Computed values

| Compound | Symmetry | Theory | Result |
|---|---|---|---|
| Al5Rh | No. 189 | MACE-MPA-0 (machine-learned potential) | unit cell volume (6 atoms) 90.02 Å³ |
| Ba2Pu3O8 | C2/m | DFT (r2SCAN) | unit cell volume 490.9 Å³; number of atoms in the cell 26 |
| RuZrP2 | No. 60 | r2SCAN+rVV10 | unit cell volume 255.7 Å³; number of atoms in the cell 16 |
| Pt8Fe | No. 139 | DFT (r2SCAN) | unit cell volume 270.4 Å³; number of atoms in the cell 18; volume per atom 15.02 Å³ |
| NbV2 | Fd-3m | DFT (PBEsol) | unit cell volume (24 atoms) 353.4 Å³; volume per atom 14.72 Å³ |
| CsCl-type RuHf | - | revPBE+D3 | unit cell volume 33.04 Å³; number of atoms in the cell 2 |
| La5Ba2As3S4 | No. 139 | DFT (r2SCAN) | unit cell volume 820.4 Å³; number of atoms in the cell 28 |
| TiWC2 | No. 166 | MACE-MPA-0 (machine-learned potential) | unit cell volume (hexagonal axes) 121.9 Å³; number of atoms in the cell 12 |